Calculated properties

Pd₃Si₂Sr [P6/mmm]; r²SCAN; reflectivity (450 nm) 43 %; reflectivity (550 nm) 50 %; reflectivity (633 nm) 51 %; reflectivity (650 nm) 52 %
Ge₂Pt₂U [P4/nmm]; r²SCAN; mass density 13.7 g/cm^3
C8H5F3O2 [P21/c]; HSE; calculated minimum direct band gap 4.53 eV; calculated fundamental gap including spin–orbit effects 4.46 eV
La₃Sb₂Te [P3̄m1]; r2SCAN+rVV10; La-5d N(EF) per eV per La atom 0.50; La-4f N(EF) per eV per La atom 0.086; Sb-5s N(EF) per eV per Sb atom 0.002; Sb-5p N(EF) per eV per Sb atom 0.076; Te-5s N(EF) per eV per Te atom 0.003; Te-5p N(EF) per eV per Te atom 0.049
LaNi [Cmcm], +2% biaxial strain in the (001) plane, other dimensions held; r²SCAN; DOS near EF (about ±0.2 eV) 0.847 states/eV per atom; mean Fermi velocity ⟨vF⟩ 3.860 10⁵ m/s; strain-induced change in total energy 5.983 meV atom⁻¹; mean in-plane stress σ∥ (positive = tensile) 1.940 GPa
TlZr2AsS2 [P-3m1]; r²SCAN; cell volume per atom 23.1 A^3/atom
Y2Pt4AuSi3 [P-4m2]; r²SCAN; reflectivity (450 nm) 37 %; reflectivity (550 nm) 42 %; reflectivity (633 nm) 55 %; reflectivity (650 nm) 58 %
B₆O₁₈RhSr₆Y [R3̄], conduction electrons; HSE06+SOC (remark: The electrons are so heavy that they may hop rather than move in bands, which the calculation assumes); S (300 K, doping 1e+18 cm⁻³) -733 μV/K; S (300 K, doping 1e+19 cm⁻³) -535 μV/K; S (300 K, doping 1e+20 cm⁻³) -339 μV/K; S (300 K, doping 1e+21 cm⁻³) -152 μV/K
CeF₈NaSr₂ [I4̄m2]; r2SCAN+U; cerium site moment 0.95 μB
AuNiS₂ [P6₃/mmc]; PET-OMat-S (machine-learned potential); cell volume per atom 17.8 A^3/atom
InLaN₄Sc₂ [Pmmm]; GGA-PBEsol; wavenumber of the lowest-lying optical phonon at the Brillouin zone centre (negative if imaginary) -261.8 cm⁻¹
a-Al₂O₃ with a largely disordered Tl overlayer, interfacial oxygen 4.5 nm⁻²; r2SCAN with HSE06 band edges (remark: a learned potential made the glass; doubtful); p-SBH 3.542 eV